First-principles data

Compound  Space group  Theory  Remark  Ratio of bulk to shear moduli (K/G)  Longitudinal elastic wave velocity (v_l) [km/s]  Transverse sound velocity [km/s]  Average speed of sound [km/s]  Debye temperature [K]  κ_L,min [W/m-K]
Ba-Pd-Pt compound Ba3Pd2Pt7  R-3m  r2SCAN meta-GGA  metallic, and in good metals electrons carry most of the heat  2.60  3.78  1.90  2.13  233  0.57
MnPS3  R-3  r2SCAN+rVV10  -  1.65  4.43  2.56  2.85  311  0.71
SnP2O6F2  P-3  r2SCAN+rVV10  -  1.15  4.21  2.67  2.94  371  0.96
La-Rh compound La2Rh7  R-3m  r2SCAN meta-GGA  metallic, and in good metals electrons carry most of the heat  2.93  4.82  2.33  2.62  299  0.77
ordered SrSe0.8S0.2  I4/mmm  r2SCAN+rVV10  -  1.51  4.54  2.69  2.98  287  0.58
NiSbAs  Pmn21  r2SCAN meta-GGA  metallic, and in good metals electrons carry most of the heat  2.05  4.86  2.64  2.95  331  0.80
Na2Cr2NpS6 (sodium chromium neptunium sulfide)  C2/m  r2SCAN meta-GGA  -  1.65  4.43  2.56  2.85  307  0.70
C9H9N3O6RbS2V  P-1  r2SCAN+rVV10  -  2.99  3.45  1.66  1.87  245  0.74
YScCS  R3m  r2SCAN meta-GGA  -  1.43  7.32  4.41  4.88  563  1.4
Pd-Bi compound Pd7Bi  Fm-3m  r2SCAN meta-GGA  metallic, and in good metals electrons carry most of the heat  5.41  4.06  1.56  1.77  210  0.63
AlW3O8 (aluminum tungsten oxide)  P-1  r2SCAN+U  -  2.13  6.31  3.39  3.78  511  1.5
Ta-Pd-Pt compound TaPd2Pt4  C2/m  r2SCAN meta-GGA  metallic, and in good metals electrons carry most of the heat  3.01  4.48  2.15  2.42  290  0.79
La2Rh4Ge3P  P-4m2  r2SCAN meta-GGA  metallic, and in good metals electrons carry most of the heat  2.52  5.04  2.57  2.88  325  0.82
MnPt5P  P4/mmm  r2SCAN meta-GGA  metallic, and in good metals electrons carry most of the heat  2.92  4.46  2.16  2.43  293  0.80
alpha-Bi2O2(SeO3)  Aem2  r2SCAN+rVV10  -  2.02  3.33  1.82  2.03  241  0.62
MgAu2F12 (magnesium gold fluoride)  C2/c  r2SCAN meta-GGA  -  1.70  3.06  1.75  1.95  247  0.66
Ti-Au-Al compound Ti2AuAl3  R-3m  r2SCAN meta-GGA  metallic, and in good metals electrons carry most of the heat  1.52  6.11  3.62  4.00  472  1.2
Nb-Pt-Sn compound Nb2PtSn  P4/mmm  r2SCAN meta-GGA  metallic, and in good metals electrons carry most of the heat  4.38  4.62  1.93  2.18  249  0.69
C14H8Cl2  P-1  r2SCAN+rVV10  -  2.39  3.50  1.82  2.03  277  0.83
Ti-Ta-Ru compound Ti6TaRu5  Immm  r2SCAN meta-GGA  metallic, and in good metals electrons carry most of the heat  2.37  6.03  3.14  3.51  425  1.1
Y3P2S  Immm  r2SCAN meta-GGA  metallic, and in good metals electrons carry most of the heat  1.42  6.35  3.83  4.23  448  0.98
Zr6SnC (zirconium tin carbide)  R-3  r2SCAN meta-GGA  metallic, and in good metals electrons carry most of the heat  2.09  5.14  2.78  3.10  334  0.78
CoInAs (cobalt indium arsenide)  Pmn2_1  r2SCAN meta-GGA  metallic, and in good metals electrons carry most of the heat  2.94  4.41  2.14  2.40  268  0.68
ZrMoC2 (zirconium molybdenum carbide)  R-3m  r2SCAN meta-GGA  metallic, and in good metals electrons carry most of the heat  1.44  8.54  5.13  5.67  748  2.1